Computed values

Formula & Symmetry & Theory & NN Ta–Nb separation [Å] & Nb–Nb nearest-neighbor distance [Å] & NN Nb–In separation [Å] \\
\hline
Ta₃Nb₂In & C2/m & DFT (r2SCAN) & 2.71 & 2.72 & 2.89 \\